Simulation summary

| Crystal | Space group | System | Theory | Calculated energy band gap [eV] |
|---|---|---|---|---|
| AlHTe | P1 | - | HSE | 2.30 |
| CsCN (caesium cyanide) | Pmmn | - | HSE | 6.47 |
| VAu₃ | Pm-3m | - | HSE | 0.00 |
| Zr₆CO₂ | - | (10-10) surface slab, around 15 Å in thickness, indices relative to the ordered structure's axes | HSE | 0.00 |